Mn₃SO₈ [P2] | PBEsol+DMFT (remark: not the ground state) | largest lasting magnetic moment of any d shell in the paramagnetic regime: 3.875 Bohr magnetons | largest instantaneous d-electron local moment: 3.965 Bohr magnetons
CrOF₃ [P4₁] | PBEsol+DMFT | largest lasting magnetic moment of any d shell in the paramagnetic regime: 1.078 Bohr magnetons | largest instantaneous d-electron local moment: 1.780 Bohr magnetons
SmRuGe (100) surface [P4/nmm], 4.3 Å film | PBEsol+DMFT | largest lasting magnetic moment of any d shell in the paramagnetic regime: 0.145 Bohr magnetons | largest instantaneous d-electron local moment: 1.483 Bohr magnetons | mass enhancement factor: 1.093
RhCu₃ (100) surface [I4/mmm], 3.7 Å film | PBEsol+DMFT | largest lasting magnetic moment of any d shell in the paramagnetic regime: 0.223 Bohr magnetons | largest instantaneous d-electron local moment: 1.131 Bohr magnetons | mass enhancement factor: 1.247
Pb2FeTaO6 [P4/mmm], -2.4% biaxial strain in the (110) plane | PBEsol+DMFT (remark: not the ground state) | largest lasting magnetic moment of any d shell in the paramagnetic regime: 4.634 Bohr magnetons | largest instantaneous d-electron local moment: 4.667 Bohr magnetons
Zr₂Co₃NiSi₄ [P4̄m2] | PBEsol+DMFT | largest lasting magnetic moment of any d shell in the paramagnetic regime: 0.355 Bohr magnetons | largest instantaneous d-electron local moment: 1.383 Bohr magnetons | mass enhancement factor: 1.365
MoSeTe [P63mc] | PBEsol+DMFT | largest lasting magnetic moment of any d shell in the paramagnetic regime: 0.081 Bohr magnetons | largest instantaneous d-electron local moment: 1.817 Bohr magnetons | mass enhancement factor: 1.139
MnFe₂Ni [P4/mmm], at 2.5 GPa | PBEsol+DMFT | largest lasting magnetic moment of any d shell in the paramagnetic regime: 3.151 Bohr magnetons | largest instantaneous d-electron local moment: 3.423 Bohr magnetons
BaSrCaRuO6 [F-43m] | PBEsol+DMFT (remark: not the ground state) | largest lasting magnetic moment of any d shell in the paramagnetic regime: 1.372 Bohr magnetons | largest instantaneous d-electron local moment: 2.072 Bohr magnetons | mass enhancement factor: 2.207
beta-Ti3Au [Pm-3n] | PBEsol+DMFT | largest lasting magnetic moment of any d shell in the paramagnetic regime: 0.209 Bohr magnetons | largest instantaneous d-electron local moment: 1.667 Bohr magnetons | mass enhancement factor: 1.231
TaTiPtSe₆ [Cm] | PBEsol+DMFT | largest lasting magnetic moment of any d shell in the paramagnetic regime: 0.275 Bohr magnetons | largest instantaneous d-electron local moment: 1.517 Bohr magnetons | mass enhancement factor: 1.142
NiPd₄In [Cmmm], at 6 GPa | PBEsol+DMFT | largest lasting magnetic moment of any d shell in the paramagnetic regime: 0.710 Bohr magnetons | largest instantaneous d-electron local moment: 1.048 Bohr magnetons
ZnNiH₃ [Pm3̄m] | PBEsol+DMFT | largest lasting magnetic moment of any d shell in the paramagnetic regime: 0.039 Bohr magnetons | largest instantaneous d-electron local moment: 0.941 Bohr magnetons | mass enhancement factor: 1.086
MnCoNi₁₀ [C2/m] | PBEsol+DMFT | largest lasting magnetic moment of any d shell in the paramagnetic regime: 3.537 Bohr magnetons | largest instantaneous d-electron local moment: 3.696 Bohr magnetons
MoMn2Al [Fm-3m], (110) surface, 4.1 Å film | PBEsol+DMFT | largest lasting magnetic moment of any d shell in the paramagnetic regime: 3.214 Bohr magnetons | largest instantaneous d-electron local moment: 3.452 Bohr magnetons
Pt₅Ni₄Au [P4/mmm] | PBEsol+DMFT | largest lasting magnetic moment of any d shell in the paramagnetic regime: 0.351 Bohr magnetons | largest instantaneous d-electron local moment: 1.065 Bohr magnetons | mass enhancement factor: 1.571
MnGe [P213], -1.5% uniaxial strain along [001] | PBEsol+DMFT | largest lasting magnetic moment of any d shell in the paramagnetic regime: 1.207 Bohr magnetons | largest instantaneous d-electron local moment: 2.257 Bohr magnetons | mass enhancement factor: 2.629
WRuB4 [P-6m2] | PBEsol+DMFT | largest lasting magnetic moment of any d shell in the paramagnetic regime: 0.074 Bohr magnetons | largest instantaneous d-electron local moment: 1.543 Bohr magnetons | mass enhancement factor: 1.058
Ir3Ni [R-3m] | PBEsol+DMFT | largest lasting magnetic moment of any d shell in the paramagnetic regime: 0.165 Bohr magnetons | largest instantaneous d-electron local moment: 1.040 Bohr magnetons | mass enhancement factor: 1.234
Mn₃AlB₄ [Pmmm], -1% biaxial strain in the (001) plane | PBEsol+DMFT | largest lasting magnetic moment of any d shell in the paramagnetic regime: 1.319 Bohr magnetons | largest instantaneous d-electron local moment: 2.182 Bohr magnetons
CsCrSb2S7 [C2] | PBEsol+DMFT | largest lasting magnetic moment of any d shell in the paramagnetic regime: 3.110 Bohr magnetons | largest instantaneous d-electron local moment: 3.319 Bohr magnetons
Ti₈C₄O₃ [C2/m], Va(C) (q = 0) (site 3 of 3), 30-atom cell | PBEsol+DMFT | largest lasting magnetic moment of any d shell in the paramagnetic regime: 0.123 Bohr magnetons | largest instantaneous d-electron local moment: 1.555 Bohr magnetons
Mn₃Ga [P6₃/mmc] | PBEsol+DMFT | largest lasting magnetic moment of any d shell in the paramagnetic regime: 1.476 Bohr magnetons | largest instantaneous d-electron local moment: 2.412 Bohr magnetons | mass enhancement factor: 3.370
FeAg₇ [I4/mmm] | PBEsol+DMFT | largest lasting magnetic moment of any d shell in the paramagnetic regime: 2.830 Bohr magnetons | largest instantaneous d-electron local moment: 2.888 Bohr magnetons